DFT results

r2SCAN+rVV10 run on SrAl2PbO6 [P4/mmm] finished: volume of the unit cell (10 atoms) = 105.7 Å³